Simulation summary

According to r²SCAN, Y2MgPt4Al3 [P-4m2] has a stiffness coefficient c$_{11}$ of 156 GPa, a stiffness coefficient c$_{12}$ of 119 GPa, a stiffness coefficient c$_{13}$ of 114 GPa, a stiffness coefficient c$_{33}$ of 171 GPa, a stiffness coefficient c$_{44}$ of 48.5 GPa and a stiffness coefficient c$_{66}$ of 53.0 GPa. At the PBEsol+DMFT level, Cu1 Nb1 Ni1 Ru1 [Pmmm, no. 47] shows a calculated energy band gap of 0.00 eV. At the r²SCAN level, Ag3 Na1 O4 [P2$_1$/c, no. 14] shows a shear modulus G of 25 GPa and a Young's modulus of 68 GPa. According to r²SCAN, BaSr7Nb8O24 [Pm-3m] has an atomic volume of 13.2 Å3/atom. According to GGA-PBEsol, Ga1 Hf1 Ni1 [P$\bar{6}$2m, no. 189] has an atomic volume of 15.0 Å3/atom. At the r²SCAN level, Sn1 Zn1 Zr4 [P4/mcc, no. 124] shows a tin 5p occupation number per atom of 3.0 and an E$_F$-referenced center of mass of the occupied Sn 5p partial DOS of -2.78 eV. At the BLYP level, CaPtO3 [Cmcm] shows a C$_{33}$ of 275 GPa, a C$_{44}$ of 54.4 GPa and a C$_{66}$ of 56.3 GPa. According to r2SCAN shifted to the HSE06 gap+SOC, Fr2PbF4 [I4/mmm] has an ordinary refractive index at 589 nm of 1.72 and a refractive index at 589 nm for light polarized along c of 1.70.